With r²SCAN, we obtain for Ta6MnSn2 intermetallic (space group P-62m, #189) an electrons per atom (filled shells, Ta 5d) of 4.1, a band centre from the Fermi level (filled shells, Ta 5d) of -2.27 eV, an electrons per atom (filled shells, Mn 3d) of 5.8, a band centre from the Fermi level (filled shells, Mn 3d) of -2.25 eV, an electrons per atom (filled shells, Sn 5s) of 1.2 and a band centre from the Fermi level (filled shells, Sn 5s) of -8.78 eV.
With r2SCAN+rVV10, we obtain for the (100) facet of lanthanum tin sulfide LaSn3S6 (space group P21/m, #11) (terminated by Sn over S) a surface energy of 0.29 J/m2.
With r2SCAN shifted to the HSE06 gap, we obtain for the lithium neptunium beryllium hydride LiNpBe2H8 (space group P-3m1, #164) a refractive index at long wavelengths of 1.97, an electronic permittivity of 3.88, a refractive index at 589 nm of 2.08, a birefringence at long wavelengths of 0.085, a birefringence at 589 nm of 0.157 and an onset of direct absorption at 1 per μm of 2.56 eV.
With r²SCAN, we obtain for the (111) surface of YbSe2 (space group P4/nmm) (ending in Yb over Se) an outer atoms move out from slab middle (Yb) of -0.27 Å.
Calculations on Nb4CoRh5 (space group P-1) with r²SCAN yield an electrons per atom (filled shells, Nb 4d) of 4.1, a band centre from the Fermi level (filled shells, Nb 4d) of -2.79 eV, an electrons per atom (filled shells, Co 3d) of 7.7, a band centre from the Fermi level (filled shells, Co 3d) of -2.17 eV, an electrons per atom (filled shells, Rh 4d) of 8.2 and a band centre from the Fermi level (filled shells, Rh 4d) of -3.11 eV.
Calculations on SiN3Cl (space group P21/m) with PBEsol yield a hole mass (harmonic mean over directions) of 1.339 m_e, a shear modulus (Hill average) of 3.49 GPa, a Young's modulus (Hill average) of 8.83 GPa, a Poisson's ratio (Hill average) of 0.264 and a longitudinal speed of sound in a polycrystal of 2.431 km/s.
With r²SCAN, we obtain for SrHOBr (space group P63mc, #186) an elastic Debye temperature of 251.4 K.
With HSE06 with spin–orbit coupling, we obtain for the silver indium hafnium sulfide AgInHfS4 (space group Imma, #74) a undoped Seebeck coefficient (a, 900 K) of -52 μV/K, a undoped Seebeck coefficient (b, 900 K) of -542 μV/K and a undoped Seebeck coefficient (c, 900 K) of -575 μV/K.
With r2SCAN+D3(BJ)-ATM, we obtain for a two-dimensional (2D) nanosheet of Li2TeCl6 (space group P-31m, #162) (1L) a cleavage energy of 0.15 J/m2.
With r²SCAN, we obtain for Ti3Pb intermetallic (space group Pm-3n, #223) a net moment of 0.86 μB/atom.
With r2SCAN with spin–orbit coupling, we obtain for CB electrons in magnesium cadmium selenide MgCd2Se3 (space group Imm2, #44) a Seebeck coefficient at 600 K (doping 1e+18 per cm³) of -345 μV/K, a Seebeck coefficient at 600 K (doping 1e+19 per cm³) of -163 μV/K and a Seebeck coefficient at 600 K (doping 1e+20 per cm³) of -51 μV/K.
With r²SCAN, we obtain for the niobium aluminum carbide Nb4Al2C (space group Fd-3m, #227) a shear modulus of 102 GPa and a Young's modulus of 260 GPa.